compound & symmetry & system & method & 100 × F$_{cubic}$/F$_{harmonic}$ at classical thermal displacements & Γ$_{4ph}$ as a percentage of Γ$_{total}$ for heat-carrying phonons & tunnelling contribution as a percentage of thermal conductivity \\
\hline
GaInO$_{4}$Zn & R3m & T = 600 K & r²SCAN & 23 & 12 & 4 \\